DFT results

| crystal | functional | rms atomic displacement of vanadium per Cartesian direction at 298 K [Å] | rms atomic displacement of platinum per Cartesian direction at 298 K [Å] |
|---|---|---|---|
| Cu3Au-type VPt3 | r2SCAN | 0.065 | 0.059 |